DFT results

VPd7 [I4/mmm, No. 139] by r²SCAN → resistivity–mean free path product along the worst axis 18.9 ×10⁻¹⁶ Ω m²
HfTaCo [Ima2, No. 46] by r²SCAN → resistivity–mean free path product along the worst axis 21.8 ×10⁻¹⁶ Ω m²
AgTe4Se7 [Cm, No. 8] by r2SCAN+rVV10 → resistivity–mean free path product along the worst axis 120 ×10⁻¹⁶ Ω m²
La2Cu4ZnGa3 [P-4m2, No. 115] by r²SCAN → resistivity–mean free path product along the worst axis 20.4 ×10⁻¹⁶ Ω m²
SrAgTe2S4 [I-42m, No. 121] by r²SCAN → resistivity–mean free path product along the worst axis 44.3 ×10⁻¹⁶ Ω m²
Pt4Cd3Al [P4/mmm, No. 123] by r²SCAN → resistivity–mean free path product along the worst axis 13.7 ×10⁻¹⁶ Ω m²
Ca2Cu6Sb5 [I4/mmm, No. 139] by r²SCAN → resistivity–mean free path product along the worst axis 40.0 ×10⁻¹⁶ Ω m²
Au3In2Sb [Cmcm, No. 63] by r²SCAN → resistivity–mean free path product along the worst axis 18.4 ×10⁻¹⁶ Ω m²
Tl3Sr2CeSe6 [C2/m, No. 12] by r2SCAN+rVV10 → resistivity–mean free path product along the worst axis 67.8 ×10⁻¹⁶ Ω m²
YCo2Al8 [Pbam, No. 55] by r²SCAN → resistivity–mean free path product along the worst axis 56.8 ×10⁻¹⁶ Ω m²
Mg2Pd3Zn2 [Cmmm, No. 65] by r²SCAN → resistivity–mean free path product along the worst axis 13.6 ×10⁻¹⁶ Ω m²
K2ReS4 [P21/m, No. 11] by r2SCAN+rVV10 → resistivity–mean free path product along the worst axis 187 ×10⁻¹⁶ Ω m², transport spin polarization 100 %
TiAgB [R-3m, No. 166] by r²SCAN → resistivity–mean free path product along the worst axis 27.9 ×10⁻¹⁶ Ω m²
V5Cr6Al [Immm] by r²SCAN → resistivity–mean free path product along the worst axis 17.8 ×10⁻¹⁶ Ω m², transport spin polarization -11 %
BaAu3Si [R3m, No. 160] by r²SCAN → resistivity–mean free path product along the worst axis 20.0 ×10⁻¹⁶ Ω m²
FeCoIr [I4mm] by r²SCAN → resistivity–mean free path product along the worst axis 12.7 ×10⁻¹⁶ Ω m², transport spin polarization 49 %
YPd4GaAl2 [R-3m, No. 166] by r²SCAN → resistivity–mean free path product along the worst axis 20.0 ×10⁻¹⁶ Ω m²
SrNi2Si2 [Cmcm, No. 63] by r²SCAN → resistivity–mean free path product along the worst axis 19.5 ×10⁻¹⁶ Ω m²
Nb3SnH2 [Ama2] by r²SCAN → resistivity–mean free path product along the worst axis 15.6 ×10⁻¹⁶ Ω m²
BaVP [P4/nmm, No. 129] by r2SCAN+rVV10 → resistivity–mean free path product along the worst axis 254 ×10⁻¹⁶ Ω m²
Ba2Pd6AgB [R-3m] by r²SCAN → resistivity–mean free path product along the worst axis 37.5 ×10⁻¹⁶ Ω m²
MgMnRhCu [I-4m2, No. 119] by r²SCAN → resistivity–mean free path product along the worst axis 23.6 ×10⁻¹⁶ Ω m²
Hf3NiAl3Ge2 [P-62m, No. 189] by r²SCAN → resistivity–mean free path product along the worst axis 51.9 ×10⁻¹⁶ Ω m²
AgAu2AlTe4 [I-42m, No. 121] by r2SCAN+rVV10 → resistivity–mean free path product along the worst axis 28.2 ×10⁻¹⁶ Ω m²
CuAuSb [P4/nmm, No. 129] by r²SCAN → resistivity–mean free path product along the worst axis 10.9 ×10⁻¹⁶ Ω m²
HfFe2Al5 [I4/mmm, No. 139] by r²SCAN → resistivity–mean free path product along the worst axis 32.4 ×10⁻¹⁶ Ω m², transport spin polarization 48 %
Ca8Mg2Ga [C2/m, No. 12] by r²SCAN → resistivity–mean free path product along the worst axis 33.4 ×10⁻¹⁶ Ω m², transport spin polarization -30 %
SrZn2GaAl [Imm2] by r²SCAN → resistivity–mean free path product along the worst axis 14.2 ×10⁻¹⁶ Ω m²
SrPdAl [Pnma, No. 62] by r²SCAN → resistivity–mean free path product along the worst axis 37.8 ×10⁻¹⁶ Ω m²
Y2NbRu3 [Cmmm, No. 65] by r²SCAN → resistivity–mean free path product along the worst axis 18.5 ×10⁻¹⁶ Ω m²
Mg5GaSn [P4/mmm, No. 123] by r²SCAN → resistivity–mean free path product along the worst axis 21.9 ×10⁻¹⁶ Ω m²
Mg3Pt3Ga2 [P63/mcm, No. 193] by r²SCAN → resistivity–mean free path product along the worst axis 18.5 ×10⁻¹⁶ Ω m²